{"compound": "CrFeIr2", "space_group": "Pmm2, No. 25", "method": "DFT-r2SCAN", "C11 [GPa]": 363, "C12 [GPa]": 113, "C13 [GPa]": 150, "C22 [GPa]": 452, "C23 [GPa]": 130, "C33 [GPa]": 409}